Computed values

With r2SCAN+rVV10, we obtain for VAt2Cl (Cmcm, No. 63) a cell volume V of 527.8 Å³ and a number of atoms in the cell of 16.